DFT results

Within r2SCAN meta-GGA, AgBiGa$_5$ (P4/mmm, No. 123) (remark: elastically unstable) is found to have a mass per unit volume of 7.61 g/cm^3.
Within r2SCAN meta-GGA, B$_4$CoFe$_2$Mn (Pm, No. 6) is found to have a mass per unit volume of 6.90 g/cm^3, an energy above the convex hull of competing phases of 41 meV per atom, a crystal binding energy relative to isolated atoms of 5.55 eV/atom and a N(E$_F$) of 0.43 per eV per atom.
Within r²SCAN+rVV10, Bi$_3$La$_4$Se (P2/c, No. 13) is found to have a mass per unit volume of 7.63 g/cm^3, an energy above the convex hull of competing phases of 14 meV per atom, a crystal binding energy relative to isolated atoms of 4.92 eV/atom and a N(E$_F$) of 0.33 per eV per atom.
MgGa6Sn2 (C2/m) was studied in r2SCAN meta-GGA, where its mass per unit volume equals 6.15 g/cm^3.
amorphous Si57Al43 oxynitride with 10% N was studied in r²SCAN+rVV10 (remark: a learned potential made the glass), where its mass density ρ$_m$ equals 2.699 g/cm^3, its Young's modulus E equals 111.327 GPa, its average coordination number of the cations equals 4.143, its average bond length equals 1.713 angstrom and its energy of formation from the elements equals -2.817 eV/atom.
Within r2SCAN meta-GGA, CuLaNi$_4$ (P$\bar{6}$m2, No. 187) is found to have a mass per unit volume of 8.51 g/cm^3, an energy above the convex hull of competing phases of 2 meV per atom, a crystal binding energy relative to isolated atoms of 4.63 eV/atom and a N(E$_F$) of 0.74 per eV per atom.
Cu$_3$MgNi$_3$Sc$_5$ (Imm2, No. 44) was studied in r2SCAN meta-GGA, where its mass per unit volume equals 5.323 g/cm^3, its average nearest-neighbour interatomic distance equals 2.701 angstrom, its a equals 4.486 angstrom, its b-axis lattice constant equals 13.48 angstrom, its lattice constant c equals 6.354 angstrom and its average distance from Cu to its 14 nearest neighbors equals 2.933 angstrom.
Within r2SCAN meta-GGA, melt-quenched amorphous W-Mo-B (17 at.% Mo and 11 at.% B, balance W) (remark: a learned potential made the glass) is found to have a mass density ρ$_m$ of 16.325 g/cm^3, a mean coordination of 12.534, an average bond length of 2.814 angstrom and an energy of formation from the elements of 0.289 eV/atom.
CaMgSi (calcium magnesium silicide) (P4/nmm, No. 129) was studied in r2SCAN meta-GGA, where its mass per unit volume equals 2.20 g/cm^3, its energy above the convex hull of competing phases equals 25 meV per atom and its crystal binding energy relative to isolated atoms equals 3.30 eV/atom.
Within r²SCAN+rVV10, glassy hafnium tantalum silicon oxide (Ta/(Hf+Ta+Si) = 0.33, Si/(Hf+Ta+Si) = 0.31) (remark: a learned potential made the glass) is found to have a dens. of 6.42 g/cm^3.
Within r2SCAN meta-GGA, BiTeO4F (C2/m) is found to have a mass per unit volume of 5.72 g/cm^3.
Ge$_3$Te$_4$ (R$\bar{3}$m, No. 166) was studied in r²SCAN+D4, where its mass per unit volume equals 6.30 g/cm^3, its energy above the convex hull of competing phases equals 35 meV per atom and its N(E$_F$) equals 0.62 per eV per atom.
amorphous Ge9As5In5Se81 was studied in r²SCAN+rVV10 (remark: a learned potential made the glass), where its dens. equals 4.40 g/cm^3.
Within r2SCAN meta-GGA, amorphous Co67B26Zr7 (remark: a learned potential made the glass) is found to have a mass density ρ$_m$ of 8.001 g/cm^3 and an energy of formation from the elements of -0.087 eV/atom.
Bi$_2$GeS$_5$ (P2$_1$/c, No. 14) was studied in r²SCAN+rVV10, where its mass per unit volume equals 5.77 g/cm^3, its energy above the convex hull of competing phases equals 20 meV per atom and its crystal binding energy relative to isolated atoms equals 3.48 eV/atom.
Within r2SCAN meta-GGA, GaIrSc (Cmcm, No. 63) is found to have a mass per unit volume of 9.95 g/cm^3, a crystal binding energy relative to isolated atoms of 5.55 eV/atom and a N(E$_F$) of 0.521 per eV per atom.
Ni$_9$Sb$_2$Zn (I4/mmm, No. 139) (I4/mmm-ordered, unlike-pair fraction 56%) was studied in r2SCAN meta-GGA, where its mass per unit volume equals 9.646 g/cm^3, its average nearest-neighbour interatomic distance equals 2.534 angstrom, its a equals 5.143 angstrom and its lattice constant c equals 21.79 angstrom.
NbO$_5$V (Pnma, No. 62) was studied in r2SCAN meta-GGA, where its mass per unit volume equals 3.22 g/cm^3, its energy above the convex hull of competing phases equals -36 meV per atom and its crystal binding energy relative to isolated atoms equals 6.33 eV/atom.
glassy S-Ge-Se (31 at.% Ge and 19 at.% Se, balance S) was studied in r²SCAN+rVV10 (remark: a learned potential made the glass), where its dens. equals 3.03 g/cm^3.
Within r2SCAN meta-GGA, Ca$_2$Gd$_2$O$_5$ (C2/m, No. 12) is found to have a mass per unit volume of 6.07 g/cm^3, an energy above the convex hull of competing phases of 41 meV per atom and a crystal binding energy relative to isolated atoms of 6.39 eV/atom.
FeInSn (Fddd, No. 70) was studied in r2SCAN meta-GGA, where its mass per unit volume equals 8.20 g/cm^3, its energy above the convex hull of competing phases equals 108 meV per atom, its crystal binding energy relative to isolated atoms equals 3.33 eV/atom and its N(E$_F$) equals 0.33 per eV per atom.
MoN$_3$Na$_3$ (Cc, No. 9) was studied in r2SCAN meta-GGA, where its mass per unit volume equals 3.26 g/cm^3, its energy above the convex hull of competing phases equals -57 meV per atom and its crystal binding energy relative to isolated atoms equals 3.86 eV/atom.
spinel cadmium indium selenide (Fd$\bar{3}$m, No. 227) was studied in r2SCAN meta-GGA, where its mass per unit volume equals 5.84 g/cm^3, its energy above the convex hull of competing phases equals 19 meV per atom and its crystal binding energy relative to isolated atoms equals 3.00 eV/atom. Measurements on CdIn2Se4 (P-42m) find a density of 5.54 g/cm³ (direct experimental density, not x-ray).
Within r²SCAN+rVV10, CdMoTe2 (Cm) is found to have a mass per unit volume of 6.37 g/cm^3, an energy above the convex hull of competing phases of 61 meV per atom, a crystal binding energy relative to isolated atoms of 3.41 eV/atom and a N(E$_F$) of 0.28 per eV per atom.
Se$_6$TaV$_2$Zr (P2$_1$/m, No. 11) was studied in r²SCAN+rVV10, where its mass per unit volume equals 6.59 g/cm^3, its energy above the convex hull of competing phases equals 61 meV per atom, its crystal binding energy relative to isolated atoms equals 5.18 eV/atom and its N(E$_F$) equals 0.17 per eV per atom.
Within r2SCAN meta-GGA, CuHfPd$_2$ (I4/mmm, No. 139) is found to have a mass per unit volume of 12.42 g/cm^3, an energy above the convex hull of competing phases of 20 meV per atom, a crystal binding energy relative to isolated atoms of 5.28 eV/atom and a N(E$_F$) of 0.37 per eV per atom.
Ba$_2$F$_8$Y (C2/m, No. 12) was studied in r2SCAN meta-GGA, where its mass per unit volume equals 5.14 g/cm^3.
Ag$_2$Au$_4$BaMg (R$\bar{3}$m, No. 166) was studied in r2SCAN meta-GGA (remark: elastically unstable), where its mass per unit volume equals 10.9 g/cm^3.
Within r²SCAN+U, Co$_2$LaO$_6$Y (Pmc2$_1$, No. 26) is found to have a mass per unit volume of 6.86 g/cm^3.
Within r2SCAN meta-GGA, Sr3Ag9S8 (Pc) is found to have a mass per unit volume of 5.55 g/cm^3, an energy above the convex hull of competing phases of 45 meV per atom, a crystal binding energy relative to isolated atoms of 3.52 eV/atom and a N(E$_F$) of 0.55 per eV per atom.
P$_3$RbZn$_4$ (P4/mmm, No. 123) was studied in r2SCAN meta-GGA, where its mass per unit volume equals 4.43 g/cm^3, its energy above the convex hull of competing phases equals -19 meV per atom and its crystal binding energy relative to isolated atoms equals 2.51 eV/atom.
glassy Se-Ge-S (24 at.% Ge and 16 at.% S, balance Se) was studied in r²SCAN+rVV10 (remark: a learned potential made the glass), where its mass density ρ$_m$ equals 3.800 g/cm^3, its Young's modulus E equals 13.296 GPa, its mean coordination equals 2.480, its average bond length equals 2.338 angstrom and its energy of formation from the elements equals -0.150 eV/atom.